Calculated properties

| compound | space group | case | theory | result |
|---|---|---|---|---|
| HfInNiTe3 | P2_1/m, monoclinic | - | r2SCAN+rVV10 | formation energy relative to the convex hull 143 meV/atom; energy of cohesion 4.17 eV atom⁻¹; N(EF) 0.43 per eV per atom; γ_band 6.12 mJ/(mol K²); mass per unit volume 7.54 g/cm³; DFT+SOC formation energy -0.537 eV atom⁻¹ |
| AuBa2N2 | C2/c, monoclinic | - | r2SCAN meta-GGA | formation energy relative to the convex hull 34 meV/atom; energy of cohesion 4.10 eV atom⁻¹; N(EF) 0.46 per eV per atom; γ_band 5.45 mJ/(mol K²); mass per unit volume 6.66 g/cm³; DFT+SOC formation energy -0.670 eV atom⁻¹ |
| Al3CoY10 | P6_3/mmc, hexagonal | - | r2SCAN meta-GGA | formation energy relative to the convex hull 14 meV/atom; energy of cohesion 4.29 eV atom⁻¹; N(EF) 0.77 per eV per atom; γ_band 25.3 mJ/(mol K²); mass per unit volume 4.47 g/cm³ |
| GaLaPt2 | Pnma, orthorhombic | - | r2SCAN meta-GGA | formation energy relative to the convex hull 14 meV/atom; energy of cohesion 5.64 eV atom⁻¹; N(EF) 0.38 per eV per atom; γ_band 3.60 mJ/(mol K²); mass per unit volume 12.53 g/cm³; DFT+SOC formation energy -1.073 eV atom⁻¹ |
| C3In3Nb2Ta4 | C2/c, monoclinic | - | r2SCAN meta-GGA | formation energy relative to the convex hull 35 meV/atom; energy of cohesion 6.72 eV atom⁻¹; N(EF) 0.41 per eV per atom; γ_band 11.5 mJ/(mol K²); mass per unit volume 11.43 g/cm³; DFT+SOC formation energy -0.492 eV atom⁻¹ |
| ordered MgHf0.5Ti0.5Rh2 | P4/mmm, tetragonal | - | r2SCAN meta-GGA | formation energy relative to the convex hull 11 meV/atom; energy of cohesion 5.39 eV atom⁻¹; N(EF) 0.18 per eV per atom; γ_band 1.68 mJ/(mol K²); mass per unit volume 9.40 g/cm³; DFT+SOC formation energy -0.861 eV atom⁻¹ |
| Mg31TlGe16 | I-43m | element: Tl | a learned potential, harmonic, at constant volume, without any electrons' part, on a structure that the potential relaxed and DFT didn't | MLIP harmonic CV(298 K) 1109 J/(mol K) |
| Ag5PdZn6 | Immm, orthorhombic | - | r2SCAN meta-GGA | formation energy relative to the convex hull 26 meV/atom; energy of cohesion 2.40 eV atom⁻¹; N(EF) 0.25 per eV per atom; γ_band 7.2 mJ/(mol K²); mass per unit volume 9.42 g/cm³ |
| B2O6PbTi | R-3, rhombohedral | - | r2SCAN+rVV10, harmonic, at constant volume | CV(298 K) from r2SCAN harmonic phonons 162 J/(mol K) |
| CeCl6Hg2In3 | C2/m, monoclinic | - | r2SCAN+U | formation energy relative to the convex hull 71 meV/atom; N(EF) 0.006 per eV per atom; γ_band 0.18 mJ/(mol K²); mass per unit volume 4.59 g/cm³ |
| Ca2O6PtSc | P2_1/c, monoclinic | - | r2SCAN meta-GGA | formation energy relative to the convex hull 17 meV/atom; energy of cohesion 5.61 eV atom⁻¹; N(EF) 0.43 per eV per atom; γ_band 10.1 mJ/(mol K²); mass per unit volume 5.79 g/cm³; DFT+SOC formation energy -2.538 eV atom⁻¹ |
| BrHg4In | P-1, triclinic | - | r2SCAN meta-GGA | energy of cohesion 1.14 eV atom⁻¹; N(EF) 0.11 per eV per atom; γ_band 1.50 mJ/(mol K²); mass per unit volume 9.27 g/cm³; DFT+SOC formation energy -0.187 eV atom⁻¹ |